Calculated properties

Compound; Symmetry; Method; Remark; Net magnetic moment [μB/formula unit]
orthorhombic Pt3Ni3Zn2; Pmmm, no. 47; DFT-PBEsol; another spin order may be lower; 1.71
tetragonal NaBa2BiO; P4/mmm, no. 123; r²SCAN+rVV10; -; 0.00
cubic VFeCoGe; F-43m, no. 216; DFT-PBE; -; 1.96
hexagonal CaAuGe; P63/mmc, no. 194; DFT (r2SCAN); -; 0.49
tetragonal Na3Pd13Si2; P4/mmm, no. 123; DFT (r2SCAN); the magnetic order is undecided; 1.22
orthorhombic YIr; Cmcm, no. 63; DFT (r2SCAN); -; 0.00
orthorhombic NiMnTiO4; Imma, no. 74; DFT (r2SCAN); -; 3.00
monoclinic Ni3Mo2N4; Pc, no. 7; DFT (r2SCAN); -; 0.00
hexagonal TaW2ReSe8; P-6m2, no. 187; PBE+D3(BJ); -; 0.45
cubic Ba2MgBi6; Fm-3m, no. 225; r²SCAN+rVV10; -; 0.00
monoclinic MgSc5N6; C2/m, no. 12; DFT (r2SCAN); -; 0.00
hexagonal RbZnAs; P63/mmc, no. 194; HSEsol; -; 0.00
tetragonal BaMn2SnBi; P4/nmm, no. 129; DFT (r2SCAN); -; 0.00